Calculations on Be3N4W (space group No. 121) with r2SCAN+rVV10 yield a unit cell volume of 142.1 Å³, a number of atoms in the cell of 16 and a volume per atom of 8.880 Å³.